DFT results

hybrid DFT (HSE06) run on CdPb₅S₃Se₃ (P4/mmm, tetragonal) finished: heat of formation = -0.56 eV per atom
DFT (r2SCAN) run on AlLaZn (Imma, orthorhombic) finished: heat of formation = -0.45 eV per atom
DFT (PBEsol) run on VNi5 (C2/m) finished: heat of formation = -0.18 eV per atom
DFT (r2SCAN) run on AgKO₈S₂ (P1̄, triclinic) finished: heat of formation = -1.31 eV per atom
DFT (PBEsol) run on Al₂B₆Ga (R3̄m, rhombohedral) finished: heat of formation = 0.08 eV per atom
r2SCAN+rVV10 run on Br₁₀CoEr₆ (P1̄, triclinic) finished: heat of formation = -1.75 eV per atom
DFT (r2SCAN) run on Mg₂Sb₂Zn (P3m1, trigonal) finished: heat of formation = -0.35 eV per atom
optPBE-vdW run on CaIn₅Pt (P4/mmm, tetragonal) finished: heat of formation = -0.39 eV per atom
DFT (r2SCAN) run on Cu₄Ga₄Sr (I4/m, tetragonal) finished: heat of formation = -0.19 eV per atom
MS-PBEl run on CGe₃Si₂ (Imm2, orthorhombic) finished: heat of formation = 0.31 eV per atom
r2SCAN+U run on BaTb2Mn2O7 (C2/m) finished: heat of formation = -3.05 eV per atom
TM run on Pt₇Ru (Fm3̄m, cubic) finished: heat of formation = 0.03 eV per atom
DFT (r2SCAN) run on Ag₂F₈PbZr (Pmmm, orthorhombic) finished: heat of formation = -2.68 eV per atom
DFT (PBEsol) run on AgPdScY (Amm2, orthorhombic) finished: heat of formation = -0.55 eV per atom
r2SCAN+rVV10 run on TmN (thulium nitride) (Fm3̄m, cubic) finished: heat of formation = -2.19 eV per atom [lab value: formation enthalpy -334 kJ/mol, or -1.73 eV/atom (rock salt)]
SevenNet-l3i5 (machine-learned potential) run on Bi₂O₂S (bismuth oxysulfide) (C2/c, monoclinic) finished: heat of formation = -0.90 eV per atom